Fm-3m Au(111) on Fm-3m HoN(100); r2SCAN+rVV10 (remark: this method failed a lab check: work of separation); ideal work of separation (W_sep) 1.49 J/m2
Al (001)/K-terminated KMgF3 (001) (cubic perovskite structure) stack; r2SCAN+rVV10 (remark: the interface didn't stay intact; this method failed a lab check: a work of adhesion's change between two substrates); separation work 0.30 J/m2; Wad (capped at 2γ_metal) 0.30 J/m2; contact angle 138 deg
LaSF (001) [P4/nmm] on a CaUO4 (01-12) [R-3m] substrate; r2SCAN+rVV10; ideal work of separation (W_sep) 0.65 J/m2; shortest interatomic distance across the interface 2.33 Å; potential step due to the interface dipole 0.87 eV
P63/mmc MoSe2(0001) on I4/mmm Ca4Sb2O(001); r2SCAN+rVV10; ideal work of separation (W_sep) 0.43 J/m2; shortest interatomic distance across the interface 3.20 Å; potential step due to the interface dipole 0.34 eV
CaZrO3 (010) [Pnma] on a HfO2 (001) [P42/nmc] substrate; r2SCAN+rVV10; ideal work of separation (W_sep) 1.91 J/m2; shortest interatomic distance across the interface 2.05 Å; potential step due to the interface dipole -1.91 eV
TaSb2 (001) [C2/m] on an AlInAs2 (100) [P-4m2] [zincblende (110)] substrate; r2SCAN+rVV10 (remark: this method failed a lab check: work of separation); ideal work of separation (W_sep) 1.84 J/m2
InSb (110) [F-43m] on a HfSiO4 (101) [I41/amd] substrate; r2SCAN+rVV10; ideal work of separation (W_sep) 0.49 J/m2; shortest interatomic distance across the interface 2.37 Å; potential step due to the interface dipole 0.50 eV
Pnma TiB(001) on Fd-3m LaMg2(100); r2SCAN+rVV10; ideal work of separation (W_sep) 3.27 J/m2; shortest interatomic distance across the interface 2.39 Å; interfacial contact potential 0.95 eV
P63/mmc MoSe2(0001) on F-43m CdSe(110), fit 2; r2SCAN+rVV10; ideal work of separation (W_sep) 0.228 J/m2; shortest interatomic distance across the interface 3.34 Å; potential step due to the interface dipole -0.0872 eV
As2Te3 (201) [C2/m] on a ZnIn2Te4 (100) [I-4] substrate; r2SCAN+rVV10; ideal work of separation (W_sep) 0.276 J/m2; shortest interatomic distance across the interface 2.84 Å; potential step due to the interface dipole -0.444 eV
Pm-3m VTc(111) on Fm-3m Au(111), fit 2; r2SCAN+rVV10; ideal work of separation (W_sep) 3.50 J/m2; shortest interatomic distance across the interface 2.59 Å; interfacial contact potential -1.16 eV
P21/c La2SiO5(10-1) on Pmn21 Ag3AsS4(010); r2SCAN+rVV10; ideal work of separation (W_sep) 0.47 J/m2; shortest interatomic distance across the interface 2.22 Å; potential step due to the interface dipole -0.59 eV
RbHoS2 (11-20) [R-3m] on a Sr2TiO4 (001) [I4/mmm] substrate; r2SCAN+rVV10; ideal work of separation (W_sep) 0.81 J/m2; shortest interatomic distance across the interface 2.16 Å; potential step due to the interface dipole 1.63 eV
MgBe2N2 (10-11) [P-3m1] on an InGaZnO4 (11-20) [R3m] substrate; r2SCAN+rVV10; ideal work of separation (W_sep) 1.44 J/m2; shortest interatomic distance across the interface 1.63 Å; potential step due to the interface dipole -0.676 eV
HfO2 (001) [P42/nmc] on a BaTiO3 (100) [Amm2] substrate; r2SCAN+rVV10; ideal work of separation (W_sep) 1.65 J/m2; shortest interatomic distance across the interface 1.92 Å; potential step due to the interface dipole 0.70 eV
ScB12 (110) [Fm-3m] on a Th3Sb4 (110) [I-43d] substrate; r2SCAN+rVV10 (remark: this method failed a lab check: work of separation); ideal work of separation (W_sep) 2.48 J/m2